Computed values

Calculations on epsilon-Ti₂N with r2SCAN yield a worst-axis resistivity scaling figure of merit ρ0 × λ of 20.7 ×10⁻¹⁶ Ω m².
With HSE06, we obtain for Ni on Ag's site in AgNiSbS3 [P212121] a (1+/0) donor level above the valence band of 0.89 eV and a (1+/0) donor level below the conduction band of 0.83 eV.
With SevenNet-0 (machine-learned potential), we obtain for HfZrN₂O [I4mm] a wavenumber of the lowest-lying optical phonon at the Brillouin zone centre (negative if imaginary) of 143.7 cm-1.
Calculations on a tetragonal Cu₂CdSiTe₄(001)/cubic InAs(100) junction with r²SCAN+rVV10 yield a work per unit area to separate the interface into two free surfaces of 1.07 J/m2, a minimum distance across the interface d_min of 2.36 Å and an interface dipole Δ of -0.523 eV.